Simulation summary

Calculations on Ti(10-10) deposited on RuSi(100) with r2SCAN+rVV10 with HSE06 band edges (remark: this method failed a lab check: a barrier's change between two metals on one substrate) yield an electron barrier of 0.42 eV and a hole barrier of 0.28 eV. With r2SCAN+rVV10 with HSE06 band edges, we obtain for Pd(111) deposited on B(10-11) (remark: this method failed a lab check: a barrier's change between two metals on one substrate) an electron barrier of 1.68 eV and a hole barrier of 0.370 eV. With r2SCAN with HSE06 band edges, we obtain for the Yb/c-BN(110) interface (remark: this method failed its lab check) an electron barrier of 1.81 eV and a hole barrier of 3.98 eV. With r2SCAN+rVV10 with HSE06 band edges, we obtain for V(110) on Hf-ended SrHfO3(010) (orthorhombic perovskite structure) an electron barrier of 1.58 eV.